Q: What does DFT-r2SCAN give for cubic TiNiCuGa in F$\bar{4}$3m?
A: The 3d orbital population per Ti atom (occupied states) is 3.0, the titanium 3d band centre (filled states only, Fermi level at zero) is -2.22 eV, the 3d orbital population per Ni atom (occupied states) is 8.8, the nickel 3d band centre (filled states only, Fermi level at zero) is -2.16 eV, the 3d orbital population per Cu atom (occupied states) is 9.7 and the copper 3d band centre (filled states only, Fermi level at zero) is -3.70 eV.

Task: estimate the SCAN+rVV10 result for orthorhombic ordered HgSe$_{0.2}$Te$_{0.8}$ in Imm2.
Answer: ΔE$_{f}$ -0.15 eV atom⁻¹

Task: estimate the DFT-r2SCAN result for tetragonal Ca$_{2}$NiPt$_{3}$Al$_{4}$ in P$\bar{4}$m2.
Answer: width of the hyperbolic frequency range 0.00 eV and mean interband ε″ (800–2500 nm) 49

Task: estimate the DFT-r2SCAN result for monoclinic Ba$_{5}$As$_{2}$(001) surface in C2/c (film thickness 12.9 Å).
Answer: surface energy 0.45 J m⁻²